{"formula": "Zr5Sb4", "sg": "P63/mcm", "xc": "r2SCAN", "remark": "metallic, and in good metals electrons carry most of the heat", "Debye velocity v_D [km s⁻¹]": 2.84, "max. P-wave velocity V_P over all directions [km s⁻¹]": 5.06, "slowest speed of sound in any crystal direction [km s⁻¹]": 2.29, "longitudinal acoustic impedance of the polycrystalline aggregate [MRayl]": 37.5, "Cahill minimum thermal conductivity κ_min at 300 K [W m-1 K-1]": 0.65}
{"formula": "CsCd4As3", "sg": "P4/mmm", "xc": "r2SCAN", "Debye velocity v_D [km s⁻¹]": 1.80, "max. P-wave velocity V_P over all directions [km s⁻¹]": 3.53, "slowest speed of sound in any crystal direction [km s⁻¹]": 1.40, "longitudinal acoustic impedance of the polycrystalline aggregate [MRayl]": 17.6, "Cahill minimum thermal conductivity κ_min at 300 K [W m-1 K-1]": 0.37}